First-principles data

When a Cl dopant on an O site (Cl_O) in rutile germanium(IV) oxide (at the chemical potential limit most favorable to the defect) is calculated with r2SCAN with HSE06 band edges (remark: further charges may be stable), the formation energy with Fermi level in mid gap is 3.10 eV.